HgPb4 in R-3m by r²SCAN => unit cell volume (hexagonal axes, 15 atoms) 449.7 Å³
Fe2C in I4/mcm by BEEF-vdW => unit cell volume 106.8 Å³, number of atoms in the cell 12
MnNbAl in P63/mmc by SevenNet-l3i5 (machine-learned potential) => unit cell volume (Z = 2) 90.98 Å³, volume per atom 15.16 Å³
HfZrSi4 in P-1 by r²SCAN => unit cell volume 197.6 Å³, number of atoms in the cell 12